r2SCAN run on AcKCl₄ (space group No. 166) finished: energy difference ΔE with respect to the P4/mmm ordered configuration = 23.25 meV atom⁻¹